Compound & Symmetry & Method & Result \\
\hline
ordered Hg$_{0.125}$Cd$_{1.875}$BeO$_3$ & P1 & r2SCANh & volume of the conventional unit cell (48 atoms) 576.0 Å³ \\
Ru$_5$Ta & Cmmm & HSE12s & volume of the conventional unit cell (Z = 2) 167.0 Å³ \\